Simulation summary

According to DFT-PBEsol, Ba2SbH [#129] has a unit cell volume of 245.2 Å³ and a number of formula units Z of 2.

According to PBE+D3(BJ), 1T-SnSe2 has a unit cell volume (Z = 1) of 76.80 Å³ and a volume per atom of 25.60 Å³.

At the CHGNet 0.3.0 (machine-learned potential) level, AgYSeS [#156] shows a unit cell volume of 303.0 Å³ and a number of formula units Z of 3.

At the DFT-r2SCAN level, ScN [#187] shows a unit cell volume (2 atoms) of 23.31 Å³ and a volume per atom of 11.65 Å³.

According to r2SCAN+rVV10, Lu2SiO5 [P21/c] has a unit cell volume of 382.7 Å³ and a number of atoms in the cell of 32.

According to DFT-r2SCAN, CuSr2Si [#160] has a unit cell volume (hexagonal axes, Z = 3) of 380.8 Å³ and a volume per atom of 31.73 Å³.

According to DFT-HSE06, NbHfN3 [#62] has a unit cell volume of 210.0 Å³ and a number of formula units Z of 4.

According to CHGNet 0.3.0 (machine-learned potential), MoV2O6 [#162] has a unit cell volume of 96.56 Å³ and a number of atoms in the cell of 9.

According to revTPSS, TaSi3Ge4 [#215] has a unit cell volume of 181.6 Å³ and a number of formula units Z of 1.

At the DFT-r2SCAN level, AlMoV2 [#40] shows a unit cell volume (16 atoms) of 226.4 Å³.

According to EAM (force field), Ni2Pt [#164] has a unit cell volume of 36.11 Å³ and a number of atoms in the cell of 3.

At the DFT-r2SCAN level, CoCdO2 [#129] (remark: not the ground state) shows a unit cell volume (8 atoms) of 90.93 Å³.